[r2SCAN+rVV10] CsN3(101) [I4/mcm]/ZnO(10-10) [P6_3mc]: work of separation (WoS) = 0.734 J/m², shortest interatomic distance across the interface = 2.13 Å, potential step due to the interface dipole = -1.93 eV
[r2SCAN+rVV10] CuInTe2(110) [I-42d]/CdSnAs2(110) [I-42d]: interfacial separation energy per unit area = 1.14 J/m², shortest interatomic distance across the interface = 2.35 Å, interface dipole barrier = -0.06 eV
[r2SCAN+rVV10] Ru(0001)/LiF(110) (remark: this method failed a lab check: a work of adhesion's change between two substrates): interfacial cleavage energy = 0.61 J/m², work of adhesion (capped at twice the metal surface energy) = 0.61 J/m², contact angle = 144 degrees
[r2SCAN+rVV10] NbAs2(10-1) [C2/m]/NdZn(111) [Pm-3m]: work of separation (WoS) = 2.58 J/m², shortest interatomic distance across the interface = 2.58 Å, work function difference (NbAs2 minus NdZn) = 2.65 eV
[r2SCAN+rVV10] LiB3O5(100) [Pna2_1]/GaF3(01-12) [R-3c]: work of separation (WoS) = 1.08 J/m², shortest interatomic distance across the interface = 1.85 Å, potential step due to the interface dipole = -2.74 eV
[r2SCAN+rVV10] RbNdO2(10-14) [R-3m]/BP(110) [F-43m]: work of separation (WoS) = 0.360 J/m², shortest interatomic distance across the interface = 3.13 Å, potential step due to the interface dipole = -1.26 eV
[r2SCAN+rVV10] CoAl(110) [Pm-3m]/ZrRh3(110) [Pm-3m]: work of separation (WoS) = 4.49 J/m², shortest interatomic distance across the interface = 2.49 Å, work function difference (CoAl minus ZrRh3) = 0.539 eV
[r2SCAN+rVV10] Sn(100) on ThO2(111) (fluorite structure) (remark: this method failed a lab check: a work of adhesion's change between two substrates): interfacial cleavage energy = 0.54 J/m², work of adhesion (capped at twice the metal surface energy) = 0.54 J/m², contact angle = 95 degrees
[r2SCAN+rVV10] Sb2Te3(0001) [R-3m]/Li2CeP2(0001) [P-3m1]: work of separation (WoS) = 0.428 J/m², shortest interatomic distance across the interface = 3.24 Å, potential step due to the interface dipole = 0.847 eV
[r2SCAN+rVV10] P42/mnm MoO2(100) on Pbcn Mo2C(010): work of separation (WoS) = 3.49 J/m², shortest interatomic distance across the interface = 1.98 Å, work function difference (MoO2 minus Mo2C) = 1.94 eV
[r2SCAN+rVV10] Os(0001)/WO3(001) (remark: this method failed a lab check: a work of adhesion's change between two substrates): interfacial cleavage energy = 0.89 J/m², work of adhesion (capped at twice the metal surface energy) = 0.89 J/m², contact angle = 139 degrees
[r2SCAN+rVV10] Pd4S(100) [P-42_1c]/AlGa3N4(010) [Cm] [wurtzite (11-20)] (remark: this method failed a lab check: work of separation): work of separation (WoS) = 2.49 J/m²
[r2SCAN+rVV10] P-421m BaSe3(001) on Fm-3m LiCl(100): work of separation (WoS) = 0.176 J/m², shortest interatomic distance across the interface = 2.99 Å, potential step due to the interface dipole = 0.0532 eV
[r2SCAN+rVV10] VN(100) [Fm-3m]/NbO(100) [Pm-3m]: work of separation (WoS) = 4.66 J/m², shortest interatomic distance across the interface = 2.06 Å, work function difference (VN minus NbO) = 0.306 eV
[r2SCAN+rVV10] Pm-3m SrZrO3(100) on P4mm BaTiO3(100): work of separation (WoS) = 3.17 J/m², shortest interatomic distance across the interface = 1.91 Å, potential step due to the interface dipole = -2.47 eV
[r2SCAN+rVV10] Sr(10-10) [P6_3/mmc]/CdS(111)A [F-43m] (remark: this method failed a lab check: work of separation): work of separation (WoS) = 1.92 J/m²
[r2SCAN+rVV10] Rh(001) on TiO2(101) (anatase structure) (remark: this method failed a lab check: a work of adhesion's change between two substrates): interfacial cleavage energy = 1.44 J/m², work of adhesion (capped at twice the metal surface energy) = 1.44 J/m², contact angle = 122 degrees
[r2SCAN+rVV10] Al(110) [Fm-3m]/Ti3InN(110) [Pm-3m], coincidence cell 4: work of separation (WoS) = 3.58 J/m², shortest interatomic distance across the interface = 2.63 Å, work function difference (Al minus Ti3InN) = 0.653 eV
[r2SCAN+rVV10] Ta(110) [Im-3m]/CuSe2(010) [Pnnm], coincidence cell 2: work of separation (WoS) = 3.74 J/m², shortest interatomic distance across the interface = 2.54 Å, work function difference (Ta minus CuSe2) = -0.224 eV
[r2SCAN+rVV10] Mg(10-11) [P6_3/mmc]/Pr2O3(110) [Ia-3] (remark: this method failed a lab check: work of separation): work of separation (WoS) = 1.13 J/m²
[r2SCAN+rVV10] ThGe(100) [Fm-3m]/Mo5Ge3(100) [I4/mcm]: work of separation (WoS) = 2.05 J/m², shortest interatomic distance across the interface = 2.47 Å, work function difference (ThGe minus Mo5Ge3) = -0.16 eV
[r2SCAN+rVV10] TiO2(100) [P4_2/mnm]/MgB4(100) [Pnma], coincidence cell 2: work of separation (WoS) = 0.874 J/m², shortest interatomic distance across the interface = 1.40 Å, potential step due to the interface dipole = 1.61 eV
[r2SCAN+rVV10] Li(100) [Im-3m]/NbRh3(100) [Pm-3m]: work of separation (WoS) = 2.77 J/m², shortest interatomic distance across the interface = 2.52 Å, work function difference (Li minus NbRh3) = -1.54 eV
[r2SCAN+rVV10] BP(110) [F-43m]/BaSe(100) [Fm-3m]: work of separation (WoS) = 0.622 J/m², shortest interatomic distance across the interface = 2.22 Å, potential step due to the interface dipole = 2.48 eV
[r2SCAN+rVV10] LaNbO4(010) [C2/c]/TbPO4(110) [I4_1/amd]: work of separation (WoS) = 1.15 J/m², shortest interatomic distance across the interface = 2.23 Å, potential step due to the interface dipole = -0.93 eV
[r2SCAN+rVV10] Cu(111)/Si-terminated CoSi(111): interfacial cleavage energy = 3.20 J/m², work of adhesion (capped at twice the metal surface energy) = 3.20 J/m², contact angle = 43 degrees, interface spacing = 1.53 Å
[r2SCAN+rVV10] AlInAs2(112) [P-4m2] [zincblende (110)]/Bi4Si3O12(110) [I-43d]: work of separation (WoS) = 0.74 J/m², shortest interatomic distance across the interface = 1.74 Å, potential step due to the interface dipole = 0.40 eV
[r2SCAN+rVV10] F-43m LiAlGe(100) on P4/nmm BiOF(001): work of separation (WoS) = 0.90 J/m², shortest interatomic distance across the interface = 1.83 Å
[r2SCAN+rVV10] Ni3S2(10-11) [R32]/In(101) [I4/mmm]: work of separation (WoS) = 1.19 J/m², shortest interatomic distance across the interface = 2.66 Å, work function difference (Ni3S2 minus In) = 0.722 eV
[r2SCAN+rVV10] TiAl3(001) [I4/mmm]/HfTe5(010) [Cmcm]: work of separation (WoS) = 1.24 J/m², shortest interatomic distance across the interface = 2.54 Å, work function difference (TiAl3 minus HfTe5) = -0.195 eV
[r2SCAN+rVV10] 2L-Bi2Te2Se (remark: this method failed a lab check: work of separation): reversible work of separation per unit interface area = 0.292 J/m²
[r2SCAN+rVV10] Bi12GeO20(110) [I23]/YAlO3(100) [Pnma]: work of separation (WoS) = 1.17 J/m², shortest interatomic distance across the interface = 1.88 Å, potential step due to the interface dipole = -0.707 eV